Crystal, Space group, Case, Method, Remark, Charge-state transition level (+/3+) referenced to the VBM [eV], Charge-state transition level (+/3+) under the CBM [eV], Charge-state transition level (0/+) referenced to the VBM [eV], Charge-state transition level (0/+) under the CBM [eV], Charge-state transition level (-/0) referenced to the VBM [eV], Charge-state transition level (-/0) under the CBM [eV]
AgAlTe2, I-42d, Al on Te's site, DD-RSH-CAM, further charges may be stable, 0.05, 2.44, 0.77, 1.72, 1.12, 1.37